We ran Meep, on r2SCAN on ScZr4N5 (space group I4/m) and found that its wire grid polarizer contrast ratio at 365 nm is 3.3 dB and its wire-grid polarizer transmittance at 365 nm is 72 %.